{"compound": "Sc3Mg3Pt2", "space_group": "P-62m", "method": "r2SCAN meta-GGA", "energy above the hull (EAH) [meV per atom]": 25, "E_coh [eV atom⁻¹]": 4.30, "DOS(EF) [per eV per atom]": 0.64, "bare Sommerfeld coefficient [mJ/(mol K²)]": 12.08, "density [g cm⁻³]": 6.08, "formation energy per atom including spin-orbit coupling [eV atom⁻¹]": -0.715}